DFT results

rhombohedral Li3CaCuTe3 in R3m
functional: r2SCAN+rVV10
cell volume V (hexagonal axes): 568.6 Å³
number of atoms in the cell: 24
volume per atom: 23.69 Å³